1. SrInAsO in P63mc, No. 186, p-type transport: r2SCAN + spin-orbit coupling largest ratio of power factor to scattering time at 300 K 6.4 ×10¹⁰ W/(m K² s), largest ratio of power factor to scattering time at 600 K 21 ×10¹⁰ W/(m K² s), largest ratio of power factor to scattering time at 900 K 37 ×10¹⁰ W/(m K² s)
2. double perovskite Sr2CaWO6 in P21/c, No. 14, negative charge carriers (e⁻): r2SCAN + spin-orbit coupling peak relaxation-time-normalized power factor at 300 K with S at least 100 μV K⁻¹ in absolute value 14 ×10¹⁰ W/(m K² s)
3. GaGeO3 in P-31m, No. 162, negative charge carriers (e⁻): r2SCAN + spin-orbit coupling largest ratio of power factor to scattering time at 300 K 2.3 ×10¹⁰ W/(m K² s), largest ratio of power factor to scattering time at 600 K 6.2 ×10¹⁰ W/(m K² s), largest ratio of power factor to scattering time at 900 K 11 ×10¹⁰ W/(m K² s)
4. In3AsP2 in Cc, No. 9, negative charge carriers (e⁻): r2SCAN + spin-orbit coupling peak relaxation-time-normalized power factor at 900 K with S at least 100 μV K⁻¹ in absolute value 4.6 ×10¹⁰ W/(m K² s)
5. Cu2HgSnTe2S2 in Fmm2, No. 42, negative charge carriers (e⁻): HSE06 + spin-orbit coupling largest ratio of power factor to scattering time at 300 K 2.5 ×10¹⁰ W/(m K² s), largest ratio of power factor to scattering time at 600 K 8.2 ×10¹⁰ W/(m K² s), largest ratio of power factor to scattering time at 900 K 15 ×10¹⁰ W/(m K² s)
6. GeSiO4 in I-4, No. 82, negative charge carriers (e⁻): HSE06 + spin-orbit coupling largest ratio of power factor to scattering time at 300 K 3.0 ×10¹⁰ W/(m K² s), largest ratio of power factor to scattering time at 600 K 8.4 ×10¹⁰ W/(m K² s), largest ratio of power factor to scattering time at 900 K 15 ×10¹⁰ W/(m K² s)
7. BaCa2P2 in P-3m1, No. 164, p-type transport: r2SCAN + spin-orbit coupling largest ratio of power factor to scattering time at 300 K 31 ×10¹⁰ W/(m K² s), largest ratio of power factor to scattering time at 600 K 36 ×10¹⁰ W/(m K² s), largest ratio of power factor to scattering time at 900 K 36 ×10¹⁰ W/(m K² s)
8. AuInS2 in P63/mmc, electrons: HSE06 + spin-orbit coupling largest ratio of power factor to scattering time at 300 K 6.4 ×10¹⁰ W/(m K² s), largest ratio of power factor to scattering time at 600 K 21 ×10¹⁰ W/(m K² s), largest ratio of power factor to scattering time at 900 K 42 ×10¹⁰ W/(m K² s)
9. C5H5N2NaO4 in P-1, electrons: r2SCAN + spin-orbit coupling (remark: The electrons are so heavy that they may hop rather than move in bands, which the calculation assumes) largest ratio of power factor to scattering time at 300 K 6.7 ×10¹⁰ W/(m K² s), largest ratio of power factor to scattering time at 600 K 9.6 ×10¹⁰ W/(m K² s), largest ratio of power factor to scattering time at 900 K 10 ×10¹⁰ W/(m K² s)
10. Sr6Si2NF in Fm-3m, No. 225, negative charge carriers (e⁻): r2SCAN + spin-orbit coupling (remark: The undoped crystal's own electrons and holes change the coefficient by 10 μV/K or more up to 10¹⁹ per cm³ at 600 K and up to 10¹⁹ at 900 K, and the second set's often at heavier doping and lower temperature too. Those values, of which some even have their sign reversed, hang on the gap, and on giving electrons and holes the same relaxation time. r2SCAN usually makes a gap too narrow. HSE06 gives these bands a gap of 0.38 eV) largest ratio of power factor to scattering time at 300 K 3.9 ×10¹⁰ W/(m K² s), largest ratio of power factor to scattering time at 600 K 11 ×10¹⁰ W/(m K² s), largest ratio of power factor to scattering time at 900 K 22 ×10¹⁰ W/(m K² s)
11. RhTeCl in C2/m, No. 12, negative charge carriers (e⁻): r2SCAN + spin-orbit coupling (remark: The undoped crystal's own electrons and holes change the coefficient by 10 μV/K or more up to 10¹⁹ per cm³ at 900 K, and the second set's often at heavier doping and lower temperature too. Those values hang on the gap, and on giving electrons and holes the same relaxation time. r2SCAN usually makes a gap too narrow. HSE06 gives these bands a gap of 1.63 eV) peak relaxation-time-normalized power factor at 300 K with S at least 100 μV K⁻¹ in absolute value 27 ×10¹⁰ W/(m K² s)
12. Ca3AsN in Pnma, electrons: HSE06 + spin-orbit coupling largest ratio of power factor to scattering time at 300 K 5.8 ×10¹⁰ W/(m K² s), largest ratio of power factor to scattering time at 600 K 16 ×10¹⁰ W/(m K² s), largest ratio of power factor to scattering time at 900 K 27 ×10¹⁰ W/(m K² s)
13. NaSbF6 (sodium hexafluoroantimonate) in Fm-3m, No. 225, negative charge carriers (e⁻): HSE06 + spin-orbit coupling largest ratio of power factor to scattering time at 300 K 3.7 ×10¹⁰ W/(m K² s), largest ratio of power factor to scattering time at 600 K 10 ×10¹⁰ W/(m K² s), largest ratio of power factor to scattering time at 900 K 17 ×10¹⁰ W/(m K² s)
14. tetragonal Ruddlesden-Popper Sr3Hf2O7, p-type transport: HSE06 + spin-orbit coupling peak relaxation-time-normalized power factor at 300 K with S at least 100 μV K⁻¹ in absolute value 9.7 ×10¹⁰ W/(m K² s)
15. CuInTiS4 in Imma, holes: HSE06 + spin-orbit coupling peak relaxation-time-normalized power factor at 300 K with S at least 100 μV K⁻¹ in absolute value 14 ×10¹⁰ W/(m K² s)
16. PtN2 (platinum pernitride) in Pa-3, No. 205, negative charge carriers (e⁻): HSE06 + spin-orbit coupling largest ratio of power factor to scattering time at 300 K 73 ×10¹⁰ W/(m K² s), largest ratio of power factor to scattering time at 600 K 170 ×10¹⁰ W/(m K² s), largest ratio of power factor to scattering time at 900 K 220 ×10¹⁰ W/(m K² s)
17. La2CuS4 in P21/c, No. 14, negative charge carriers (e⁻): HSE06 + spin-orbit coupling largest ratio of power factor to scattering time at 300 K 11 ×10¹⁰ W/(m K² s), largest ratio of power factor to scattering time at 600 K 17 ×10¹⁰ W/(m K² s), largest ratio of power factor to scattering time at 900 K 20 ×10¹⁰ W/(m K² s)
18. Ba(SCN)Cl in P21/m, No. 11, negative charge carriers (e⁻): HSE06 + spin-orbit coupling largest ratio of power factor to scattering time at 300 K 12 ×10¹⁰ W/(m K² s)
19. kieserite (MgSO4·H2O), negative charge carriers (e⁻): HSE06 + spin-orbit coupling largest ratio of power factor to scattering time at 300 K 3.0 ×10¹⁰ W/(m K² s), largest ratio of power factor to scattering time at 600 K 8.3 ×10¹⁰ W/(m K² s), largest ratio of power factor to scattering time at 900 K 15 ×10¹⁰ W/(m K² s)
20. K4UO5 in P-1, No. 2, p-type transport: HSE06 + spin-orbit coupling (remark: The holes are so heavy that they may hop rather than move in bands, which the calculation assumes) largest ratio of power factor to scattering time at 300 K 4.0 ×10¹⁰ W/(m K² s), largest ratio of power factor to scattering time at 600 K 3.0 ×10¹⁰ W/(m K² s), largest ratio of power factor to scattering time at 900 K 2.3 ×10¹⁰ W/(m K² s)
21. Ba2B10O17 in P-1, No. 2, negative charge carriers (e⁻): r2SCAN + spin-orbit coupling largest ratio of power factor to scattering time at 300 K 2.2 ×10¹⁰ W/(m K² s)
22. LaY3O6 in Ia-3, No. 206, negative charge carriers (e⁻): HSE06 + spin-orbit coupling peak relaxation-time-normalized power factor at 300 K with S at least 100 μV K⁻¹ in absolute value 3.2 ×10¹⁰ W/(m K² s)
23. Sr6CaHf(BO3)6 in R-3, No. 148, negative charge carriers (e⁻): HSE06 + spin-orbit coupling largest ratio of power factor to scattering time at 300 K 2.8 ×10¹⁰ W/(m K² s), largest ratio of power factor to scattering time at 600 K 6.2 ×10¹⁰ W/(m K² s), largest ratio of power factor to scattering time at 900 K 7.9 ×10¹⁰ W/(m K² s)
24. Y3WB7 in Cmcm, No. 63, p-type transport: HSE06 + spin-orbit coupling largest ratio of power factor to scattering time at 300 K 13 ×10¹⁰ W/(m K² s), largest ratio of power factor to scattering time at 600 K 15 ×10¹⁰ W/(m K² s), largest ratio of power factor to scattering time at 900 K 8.0 ×10¹⁰ W/(m K² s)